Calculated properties

formula; space group; method; result
Rb3La2NdO6; No. 12; r²SCAN shifted to the HSE06 gap; "refractive index at 589 nm normal to the ab plane 1.83; refractive index for 589 nm light polarised parallel to the b-axis 1.91; refractive index at 589 nm for light polarized along a 1.91"
α-BeBr2; -; r²SCAN+rVV10 shifted to the HSE06 gap; "refractive index at 589 nm for light polarized along a 1.79; refractive index for 589 nm light polarised parallel to the b-axis 1.80; real part of the refractive index for E ∥ c at 589 nm 1.85"
RbCoFeF6; P-1; r²SCAN+U shifted to the HSE06 gap; "refractive index for 589 nm light polarised at an angle of 59° to the b-axis 1.52; n (λ = 589 nm, E at 11° to a) 1.54; refractive index for 589 nm light polarised at an angle of 41° to the b-axis 1.54"
Fe4(PO4)3(OH)3; No. 15; r²SCAN+U shifted to the HSE06 gap; "principal index of refraction at λ = 589 nm with vibration direction 8° from c 1.87; refractive index for 589 nm light polarised parallel to the b-axis 1.91; principal refractive index at 589 nm (axis close to the bc-plane normal) 1.91"
BaPt(AsO4)2; No. 147; r²SCAN shifted to the HSE06 gap; "no(589 nm) 1.99; real part of the refractive index for E ∥ c at 589 nm 2.01"
CaLaFeCrO6; No. 7; r²SCAN+U shifted to the HSE06 gap; "n (λ = 589 nm, E at 3° to a) 2.58; refractive index for 589 nm light polarised parallel to the b-axis 2.66; refractive index at 589 nm nearly normal to the ab plane 2.79"
Cd3GeSe2F6; No. 12; r²SCAN shifted to the HSE06 gap; "n (λ = 589 nm, E at 25° to a) 2.00; refractive index for 589 nm light polarised parallel to the b-axis 2.08; principal index of refraction at λ = 589 nm with vibration direction 29° from c 2.19"
Mo2NCl7; No. 2; r²SCAN+U+rVV10 shifted to the HSE06 gap; "refractive index for 589 nm light polarised at an angle of 35° to the b-axis 2.21; principal index of refraction at λ = 589 nm with vibration direction 43° from c 2.37; n (λ = 589 nm, E at 34° to a) 2.42"